First-principles data

formula  space group  functional  energy offset between the first and second valence bands [eV]
KVO2(SO4)·H2O  P2_12_12_1, no. 19  r²SCAN  0.00
SrPd(PO4)2  P-3, no. 147  r²SCAN  0.12
C5H9N2O8Tb  C222_1, no. 20  r²SCAN+rVV10  0.00
C7H6N2  P2_1, no. 4  r²SCAN+rVV10  0.00